| formula | symmetry | method | net magnetic moment [μB/formula unit] |
|---|---|---|---|
| SrZnO | C2/m | DFT (r2SCAN) | 0.00 |